First-principles data

Within r2SCAN, Ba2Zn4Al2SiGe (Amm2, orthorhombic) is found to have a Si–neighbour distance averaged over the 5 closest atoms of 2.586 angstrom.